Simulation summary

formula & symmetry & theory & result & measured \\
\hline
barium cyanamide & Pa$\bar{3}$, no. 205 & r2SCAN+rVV10 & theoretical density 3.97 g cm⁻³; cohesive energy E$_c$ 5.85 eV atom⁻¹ & BaCN2 (orthorhombic, Pn21a or Pnma): density = 3.11 g/cm³ (single crystal, X-ray density, X-ray diffraction) \\
Pd$_2$ZnAs & Cmcm, no. 63 & DFT (r2SCAN) & theoretical density 9.37 g cm⁻³; energy relative to competing phases 95 meV atom⁻¹; cohesive energy E$_c$ 3.52 eV atom⁻¹; Fermi-level density of states 0.37 per eV per atom & - \\
half-Heusler YPdSb & F-43m & r2SCAN+rVV10 & theoretical density 7.50 g cm⁻³; cohesive energy E$_c$ 5.10 eV atom⁻¹ & - \\
KCdSb & P4/nmm & DFT (r2SCAN) & theoretical density 4.70 g cm⁻³; energy relative to competing phases -78 meV atom⁻¹; cohesive energy E$_c$ 2.02 eV atom⁻¹ & - \\
RuIrZn$_2$ & Fm$\bar{3}$m, no. 225 & DFT (r2SCAN) & theoretical density 13.04 g cm⁻³; cohesive energy E$_c$ 4.12 eV atom⁻¹; Fermi-level density of states 1.09 per eV per atom & - \\
Ca3CoFe4O12 & I41/acd & r2SCAN+U & theoretical density 4.21 g cm⁻³ & - \\
NaSbBr$_2$F$_2$ & C2/c, no. 15 & DFT (r2SCAN) & theoretical density 4.18 g cm⁻³; energy relative to competing phases 9 meV atom⁻¹; cohesive energy E$_c$ 3.21 eV atom⁻¹ & - \\
SrZn$_2$P$_2$ & P$\bar{3}$m1, no. 164 & DFT (r2SCAN) & theoretical density 4.55 g cm⁻³; energy relative to competing phases -98 meV atom⁻¹; cohesive energy E$_c$ 3.14 eV atom⁻¹ & - \\